DFT results

With PBEsol+DMFT, we obtain for tetragonal Sr$_2$CuNiO$_3$Se [P4/nmm] a Sommerfeld parameter γ of 20.816 mJ/(mol K²).
Calculations on hexagonal Nb$_3$Ir$_3$Ge$_2$Si [P-62m] with PBEsol+DMFT yield a Sommerfeld parameter γ of 35.721 mJ/(mol K²).
With PBEsol+DMFT, we obtain for tetragonal HfNi$_4$S$_4$ [I-42m] (+0.5% equibiaxial strain in (110)) a Sommerfeld parameter γ of 62.550 mJ/(mol K²).
With PBEsol+DMFT, we obtain for A15 Nb$_3$Ir a Sommerfeld parameter γ of 8.204 mJ/(mol K²).
With PBEsol+DMFT, we obtain for rhombohedral Pt$_2$NiSi$_3$ [R3m] (-2% equibiaxial strain in (11-20)) a Sommerfeld parameter γ of 6.102 mJ/(mol K²).
With PBEsol+DMFT, we obtain for Zr2TiAg3 [P4/mmm] a Sommerfeld parameter γ of 21.318 mJ/(mol K²).
Calculations on NbWS4 [P2/m] with PBEsol+DMFT yield a Sommerfeld parameter γ of 9.330 mJ/(mol K²).
Calculations on L12 TiIr$_3$ with PBEsol+DMFT yield a Sommerfeld parameter γ of 6.960 mJ/(mol K²).
Calculations on monoclinic ZrMoS$_4$ [Pm] with PBEsol+DMFT yield a Sommerfeld parameter γ of 12.306 mJ/(mol K²).
Calculations on hexagonal Nb$_2$Ta$_2$AlGa [P-6m2] (superlattice period 1 + 1) with PBEsol+DMFT yield a Sommerfeld parameter γ of 11.742 mJ/(mol K²).
Calculations on tetragonal CoNiP [P4/nmm] (-3% equibiaxial strain in (100)) with PBEsol+DMFT yield a Sommerfeld parameter γ of 1.440 mJ/(mol K²).
With PBEsol+DMFT, we obtain for orthorhombic Rh$_5$Ag [Cmmm] a Sommerfeld parameter γ of 33.522 mJ/(mol K²).